Simulation summary

- Cu3Si in I4/mmm: DFT (r2SCAN) (ρλ)_ab 8.916 10⁻¹⁶ Ω m², ρ<sub>0λ</sub> along c 10.03 10⁻¹⁶ Ω m²
- MoSiC<sub>2</sub> in R3m, rhombohedral: DFT (r2SCAN) (ρλ)_ab 15.61 10⁻¹⁶ Ω m², ρ<sub>0λ</sub> along c 51.79 10⁻¹⁶ Ω m²